Calculated properties

r²SCAN run on Ca2NiPd3Ge4 [P-4m2] finished: 11 component of the elastic stiffness tensor in Voigt notation = 139 GPa, 12 component of the elastic stiffness tensor in Voigt notation = 58.7 GPa, 13 component of the elastic stiffness tensor in Voigt notation = 95.6 GPa, 33 component of the elastic stiffness tensor in Voigt notation = 139 GPa, 44 component of the elastic stiffness tensor in Voigt notation = 33.8 GPa, 66 component of the elastic stiffness tensor in Voigt notation = 22.7 GPa
r²SCAN+U run on TaInMnO₆ [P4₂nm] finished: 11 component of the elastic stiffness tensor in Voigt notation = 284 GPa, 12 component of the elastic stiffness tensor in Voigt notation = 195 GPa, 13 component of the elastic stiffness tensor in Voigt notation = 154 GPa, 33 component of the elastic stiffness tensor in Voigt notation = 438 GPa, 44 component of the elastic stiffness tensor in Voigt notation = 97.1 GPa, 66 component of the elastic stiffness tensor in Voigt notation = 208 GPa
r²SCAN run on TiCrC [P-62m] finished: 11 component of the elastic stiffness tensor in Voigt notation = 508 GPa, 12 component of the elastic stiffness tensor in Voigt notation = 146 GPa, 13 component of the elastic stiffness tensor in Voigt notation = 120 GPa, 33 component of the elastic stiffness tensor in Voigt notation = 502 GPa, 44 component of the elastic stiffness tensor in Voigt notation = 196 GPa
r²SCAN run on Y6PtSn2 [P-62m] finished: 11 component of the elastic stiffness tensor in Voigt notation = 99.8 GPa, 12 component of the elastic stiffness tensor in Voigt notation = 48.5 GPa, 13 component of the elastic stiffness tensor in Voigt notation = 55.1 GPa, 33 component of the elastic stiffness tensor in Voigt notation = 82.2 GPa, 44 component of the elastic stiffness tensor in Voigt notation = 44.8 GPa
r²SCAN run on Sc5P4O [I4] finished: 11 component of the elastic stiffness tensor in Voigt notation = 196 GPa, 12 component of the elastic stiffness tensor in Voigt notation = 63.0 GPa, 13 component of the elastic stiffness tensor in Voigt notation = 31.3 GPa, 33 component of the elastic stiffness tensor in Voigt notation = 210 GPa, 44 component of the elastic stiffness tensor in Voigt notation = 53.2 GPa, 66 component of the elastic stiffness tensor in Voigt notation = 62.9 GPa
r²SCAN+rVV10 and r²SCAN run on BeZnTe₂ [Pmn2₁] finished: 11 component of the elastic stiffness tensor in Voigt notation = 101 GPa, 12 component of the elastic stiffness tensor in Voigt notation = 38.7 GPa, 13 component of the elastic stiffness tensor in Voigt notation = 24.4 GPa, 22 component of the elastic stiffness tensor in Voigt notation = 105 GPa, 23 component of the elastic stiffness tensor in Voigt notation = 26.5 GPa, 33 component of the elastic stiffness tensor in Voigt notation = 119 GPa
r²SCAN run on Al₃ZnCa₃ [C2/m] finished: 46 component of the elastic stiffness tensor in Voigt notation = 2.4 GPa
r²SCAN+U run on VTl₂F₆ [Immm] (remark: elastically unstable) finished: 44 component of the elastic stiffness tensor in Voigt notation = 6.2 GPa, 55 component of the elastic stiffness tensor in Voigt notation = 6.0 GPa, 66 component of the elastic stiffness tensor in Voigt notation = -5.1 GPa